monoclinic Cu2 F6 Fe1 in P21/c; HSE06; magnetic moment: 0.0 μB per atom
monoclinic Mn2 O16 P5 in P2/c; r2SCAN+U; magnetic moment: 0.3 μB per atom
rubidium hexafluororuthenate(V) (RbRuF6), (11-20) surface slab, about 8 Å thick, with Cl for the outermost F; HSE06; magnetic moment: 0.4 μB per atom
rhombohedral Cr1 F6 In3 in R-3; r2SCAN+U; magnetic moment: 0.3 μB per atom
PbTiTeO6 in P-31c; r2SCANh; magnetic moment: 0.0 μB per atom
monoclinic S1 Si2 Te1 in Cc; r2SCAN+rVV10; magnetic moment: 0.0 μB per atom
tetragonal Ni9 Sb1 V2 in P4/mmm; r2SCAN; magnetic moment: 0.0 μB per atom
triclinic Fe3 La4 Ni1 O12 in P-1; r2SCAN+U; magnetic moment: 0.3 μB per atom
Ni6Si2B in P-62m; PBEsol; magnetic moment: 0.0 μB per atom
tetragonal Nb5 O9 Sr2 in P4/mmm; r2SCAN; magnetic moment: 0.0 μB per atom
Mn6Ga5 in C2/m; r2SCAN; magnetic moment: 0.6 μB per atom
cubic Pt1 Sn1 V6 in Pm-3; r2SCAN; magnetic moment: 0.0 μB per atom
trigonal Al4 Mg1 in P-3m1; r2SCAN+rVV10; magnetic moment: 0.0 μB per atom
Cu2In2O5 in Pna21; r2SCAN; magnetic moment: 0.0 μB per atom
tetragonal As2 La1 Rh2 in P4/nmm; r2SCAN (remark: the magnetic order is undecided); magnetic moment: 0.0 μB per atom
monoclinic Ca1 Mn3 O12 V4 in C2/m; r2SCAN+U; magnetic moment: 0.9 μB per atom
hexagonal H1 I2 Sm1 in P63/mmc; rev-vdW-DF2 (remark: 4f moments left out); magnetic moment: 0.0 μB per atom
tetragonal dicalcium manganate (Ca2MnO4) in I4/mmm; r2SCAN+U; magnetic moment: 0.0 μB per atom
monoclinic Ge2 O7 V2 in C2/c; r2SCAN+U; magnetic moment: 0.0 μB per atom
monoclinic Cd2 Ir1 Na3 O6 in C2/m; r2SCAN; magnetic moment: 0.0 μB per atom
trirutile Ta2VO6, +2% biaxial strain in the (001) plane; PBEsol (remark: not the ground state); magnetic moment: 0.3 μB per atom
orthorhombic Cd2 Hg1 S4 Zn1 in Pmn21; r2SCAN; magnetic moment: 0.0 μB per atom
cubic Al1 Ni2 O4 in Fd-3m; r2SCAN; magnetic moment: 0.4 μB per atom
tetragonal Ge1 Hf1 La1 in I4/mmm; r2SCAN; magnetic moment: 0.5 μB per atom
monoclinic Ru2 Sr1 Te5 in P21/c; r2SCAN+rVV10; magnetic moment: 0.0 μB per atom
triclinic O3 V1 Yb1 in P-1; r2SCAN+U; magnetic moment: 0.2 μB per atom
gamma-Ti3O5 in C2/c; r2SCAN+U; magnetic moment: 0.2 μB per atom
orthorhombic Am2 Fr1 Li1 O4 in Cmcm; r2SCAN; magnetic moment: 1.5 μB per atom
monoclinic Hf1 K2 Pu1 Se4 in P2/m; r2SCAN+rVV10; magnetic moment: 0.7 μB per atom
rhombohedral Bi1 F1 Sn2 in R-3m; r2SCAN+rVV10; magnetic moment: 0.0 μB per atom
orthorhombic Ni1 S5 V2 in Cmcm; r2SCAN+rVV10; magnetic moment: 0.0 μB per atom
Sr2UO4 in Pbam; r2SCAN+U; magnetic moment: 0.0 μB per atom